Calculated properties

| crystal | symmetry | functional | result |
|---|---|---|---|
| monoclinic Cu₂S₃Si | - | r2SCAN | RMS atomic displacement (S, a axis, 298 K) 0.089 Å; rms displacement of S along the b axis at 298 K 0.088 Å; root-mean-square displacement of sulfur along the c axis at 298 K 0.089 Å |
| KN₇P₄ | Pnma, #62 | r2SCAN | RMS atomic displacement (K, a axis, 298 K) 0.130 Å; rms displacement of K along the b axis at 298 K 0.116 Å; root-mean-square displacement of potassium along the c axis at 298 K 0.123 Å; RMS atomic displacement (P, a axis, 298 K) 0.056 Å; rms displacement of P along the b axis at 298 K 0.055 Å; root-mean-square displacement of phosphorus along the c axis at 298 K 0.053 Å |
| Ca₃Ni₂O₇ | Cmc2₁, #36 | r2SCAN+U | RMS atomic displacement (O, a axis, 298 K) 0.088 Å; rms displacement of O along the b axis at 298 K 0.088 Å; root-mean-square displacement of oxygen along the c axis at 298 K 0.092 Å |
| witherite (BaCO₃) | - | r2SCAN | RMS atomic displacement (Ba, a axis, 298 K) 0.104 Å; rms displacement of Ba along the b axis at 298 K 0.090 Å; root-mean-square displacement of barium along the c axis at 298 K 0.093 Å; RMS atomic displacement (C, a axis, 298 K) 0.100 Å; rms displacement of C along the b axis at 298 K 0.093 Å; root-mean-square displacement of carbon along the c axis at 298 K 0.100 Å |
| AgBa₄CuO₆ | Cmcm, #63 | r2SCAN | RMS atomic displacement (Cu, a axis, 298 K) 0.072 Å; rms displacement of Cu along the b axis at 298 K 0.078 Å; root-mean-square displacement of copper along the c axis at 298 K 0.077 Å; RMS atomic displacement (O, a axis, 298 K) 0.087 Å; rms displacement of O along the b axis at 298 K 0.104 Å; root-mean-square displacement of oxygen along the c axis at 298 K 0.108 Å |
| Bi₂Nb₃S₆ | P6₃/mcm, #193 | r2SCAN | root-mean-square displacement of bismuth along the c axis at 298 K 0.099 Å; rms thermal displacement of Bi atoms normal to the c axis at 298 K 0.120 Å; root-mean-square displacement of niobium along the c axis at 298 K 0.071 Å; rms thermal displacement of Nb atoms normal to the c axis at 298 K 0.069 Å; root-mean-square displacement of sulfur along the c axis at 298 K 0.077 Å; rms thermal displacement of S atoms normal to the c axis at 298 K 0.079 Å |
| Hf3ZrO8 | P1 | r2SCAN | RMS atomic displacement (O, a axis, 298 K) 0.068 Å; rms displacement of O along the b axis at 298 K 0.071 Å; root-mean-square displacement of oxygen along the c axis at 298 K 0.067 Å |
| F₆MgPd | R3̄, #148 | r2SCAN | root-mean-square displacement of magnesium along the c axis at 298 K 0.086 Å; rms thermal displacement of Mg atoms normal to the c axis at 298 K 0.092 Å; root-mean-square displacement of palladium along the c axis at 298 K 0.073 Å; rms thermal displacement of Pd atoms normal to the c axis at 298 K 0.078 Å; root-mean-square displacement of fluorine along the c axis at 298 K 0.112 Å; rms thermal displacement of F atoms normal to the c axis at 298 K 0.107 Å |
| Cu₃S₂TaTe₂ | Cmm2, #35 | r2SCAN | RMS atomic displacement (Cu, a axis, 298 K) 0.114 Å; rms displacement of Cu along the b axis at 298 K 0.123 Å; root-mean-square displacement of copper along the c axis at 298 K 0.119 Å; RMS atomic displacement (Ta, a axis, 298 K) 0.077 Å; rms displacement of Ta along the b axis at 298 K 0.083 Å; root-mean-square displacement of tantalum along the c axis at 298 K 0.082 Å |
| B₂MgO₆Pt | R3̄, #148 | r2SCAN | root-mean-square displacement of oxygen along the c axis at 298 K 0.080 Å; rms thermal displacement of O atoms normal to the c axis at 298 K 0.063 Å |
| ZnC2O4 | P21/c | r2SCAN | RMS atomic displacement (Zn, a axis, 298 K) 0.073 Å; rms displacement of Zn along the b axis at 298 K 0.136 Å; root-mean-square displacement of zinc along the c axis at 298 K 0.140 Å; RMS atomic displacement (C, a axis, 298 K) 0.072 Å; rms displacement of C along the b axis at 298 K 0.094 Å; root-mean-square displacement of carbon along the c axis at 298 K 0.092 Å |
| Cu₂Yb | Imma, #74 | r2SCAN | RMS atomic displacement (Yb, a axis, 298 K) 0.097 Å; rms displacement of Yb along the b axis at 298 K 0.088 Å; root-mean-square displacement of ytterbium along the c axis at 298 K 0.092 Å; RMS atomic displacement (Cu, a axis, 298 K) 0.093 Å; rms displacement of Cu along the b axis at 298 K 0.114 Å; root-mean-square displacement of copper along the c axis at 298 K 0.098 Å |